r²SCAN with spin–orbit coupling gives CaBi2Te4 (R-3m) (remark: The undoped crystal's own electrons and holes change the coefficient by 10 μV/K or more up to 10¹⁸ per cm³ at 300 K, up to 10¹⁹ at 600 K and up to 10²⁰ at 900 K, and the second set's often at heavier doping and lower temperature too. Those values, of which some even have their sign reversed, hang on the gap, and on giving electrons and holes the same relaxation time. r2SCAN usually makes a gap too narrow. HSE06 gives these bands a gap of 0.16 eV) an intrinsic S at 300 K of -92 μV K⁻¹, an intrinsic S at 600 K of -64 μV K⁻¹ and an intrinsic S at 900 K of -52 μV K⁻¹. r²SCAN with spin–orbit coupling gives FePSe (P21/c) (remark: The undoped crystal's own electrons and holes change the coefficient by 10 μV/K or more up to 10¹⁹ per cm³ at 900 K, and the second set's often at heavier doping and lower temperature too. Those values, of which some even have their sign reversed, hang on the gap, and on giving electrons and holes the same relaxation time. r2SCAN usually makes a gap too narrow) an intrinsic S at 600 K of -301 μV K⁻¹ and an intrinsic S at 900 K of -271 μV K⁻¹.